{"formula": "SrNi₂Bi₂", "sg": "I4/mmm", "xc": "r2SCAN", "formation energy from the elements [eV atom⁻¹]": -0.29}
{"formula": "ZrAuCuNi₃", "sg": "R3m", "xc": "PBEsol+DMFT", "maximum long-time d-shell magnetic moment in the paramagnetic phase [μ_B]": 0.075, "instantaneous d-shell moment (maximum over sites) [μ_B]": 1.001, "effective mass enhancement": 1.357}